First-principles data

cubic ZnTe(110) covered by cubic Mg2Ge(110) was studied in r2SCAN+rVV10, where its ideal work of separation (W_sep) equals 1.28 J m-2, its d_min (film–substrate) equals 2.45 Å and its dipole potential step across the interface equals -0.362 eV.